Simulation summary

| formula | symmetry | system | theory | remark | result |
|---|---|---|---|---|---|
| copper chromium diselenide(10-11) slab | No. 160 | top layer Se, then Cr | DFT-r2SCAN | - | vacuum work function 5.28 eV |
| ordered CdTe₀.₇₅Se₀.₂₅ | No. 160 | - | r2SCAN+rVV10 | - | specific heat at constant volume at 298 K 0.213 J/g·K |
| Pt15AgZn4 | P4/mmm | - | DFT-r2SCAN | - | imaginary part of the interband dielectric function at 0.5 eV 105; imaginary part of the interband dielectric function at 0.75 eV 55; imaginary part of the interband dielectric function at 1 eV 50; imaginary part of the interband dielectric function at 1.25 eV 39; imaginary part of the interband dielectric function at 1.5 eV 30; imaginary part of the interband dielectric function at 2 eV 23 |
| KTlSiSeS₂ | No. 12 | - | r2SCAN+rVV10 | - | energy above the convex hull 9 meV atom⁻¹; energy of cohesion 3.78 eV atom⁻¹; density 4.18 g/cm3; formation energy with SOC -0.932 eV atom⁻¹ |
| CoRh₅Ga₄ | No. 123 | - | DFT-r2SCAN | - | free-carrier plasma frequency 2.90 eV; rms band velocity at the Fermi level 4.28 ×10⁵ m/s; product of resistivity and mean free path 28.7 ×10⁻¹⁶ Ω m²; lowest plasma frequency ω_p 2.08 eV; maximum Drude plasma frequency 3.24 eV; ρλ product along the best axis 24.5 ×10⁻¹⁶ Ω m² |
| MgSiAsP | I212121 | O on P's site | r2SCAN with HSE06 band edges | - | number of unpaired electrons (q = +1) 0.00; number of unpaired electrons (q = 0) 1; number of unpaired electrons (q = -1) 0.00 |
| aluminum nitride | - | O-H pair (O_{N}–Hᵢ) | DFT-HSE06 | - | (0/2+) CTL above the VBM 2.44 eV; (0/2+) CTL below the CBM 3.16 eV |
| BaScP₂O₈ | No. 164 | - | MACE-MPA-0 (machine-learned potential) | without LO-TO splitting | highest phonon wavenumber at q = 0 (without LO–TO splitting) 971 cm⁻¹ |
| Ti₃VGe₄Si₄ | No. 5 | neutral H in an interstitial position, 36-atom supercell, elemental reference states | r2SCAN+SOC | doubtful: it includes the strain energy of another functional's geometry | formation enthalpy 0.63 eV |
| V₂Pd₃Pt₄ | No. 12 | - | DFT-r2SCAN | - | absolute local spin moment on V including SOC 1.33 Bohr magnetons |
| RbKCrO₄ | No. 11 | - | DFT-r2SCAN | - | energy above the convex hull 22 meV atom⁻¹; energy of cohesion 4.48 eV atom⁻¹; density 3.26 g/cm3 |
| Cs₂PdAs₂ | No. 63 | - | r2SCAN+rVV10 | - | As rms displacement from equilibrium along a, ⟨u_a²⟩^(1/2), at 298 K 0.139 Å; rms displacement of As along the b axis at 298 K 0.156 Å; root mean square atomic displacement (As, ∥ c, 298 K) 0.136 Å |
| Mn₂O₃F | No. 5 | - | r2SCAN+U | - | mean Bader charge on manganese atoms 1.98 e; mean Bader charge on oxygen atoms -1.07 e; mean Bader charge on fluorine atoms -0.75 e |
| C26H10F4S4 | P21/c | - | r2SCAN+D3(BJ) | - | cell length b 12.39 Å; cell parameter along the c axis 21.24 Å; density 1.768 g/cm3; average nearest-neighbor distance ⟨d_NN⟩ 1.271 Å; β (conventional cell) 98.39 degrees; minimum distance from S to its nearest neighbors 1.705 Å |
| AgPt8Sn7S8 | P1 | - | DFT-r2SCAN | - | mean atomic volume 19.4 A^3/atom |
| BaHAsO4·H2O | Pbca | - | DFT-HSE06 | - | calculated energy gap 6.16 eV |